Simulation summary

According to r2SCAN+rVV10, C18H16N2O in No. 2 has an energy above the hull (EAH) of 209 meV/atom, an E_coh of 5.12 eV atom⁻¹ and a ρ_calc of 1.39 g/cm^3.

At the DFT (r2SCAN) level, Ca2LaAu2 in No. 11 shows a CIE 1976 lightness of 81, an a* of -1, a color parameter b* of 9 and a CIELAB chroma of 9.

According to DFT (PBEsol), Ba2CuZnAl2 in No. 187 has a frequency of the lowest Γ-point optical mode (negative values denote imaginary frequencies) of 50.29 cm^-1, a basal-plane resistivity due to electron-phonon scattering at 300 K of 52.08 μΩ-cm, a total EPC strength λ of 0.915 and an electronic mean free path ℓ at 300 K of 2.467 nm.

According to r2SCAN+rVV10, amorphous Al60La34Ta6 oxide (remark: a learned potential made the glass) has a high-frequency dielectric constant ε_∞ of 3.41 and an ε_s of 14.7.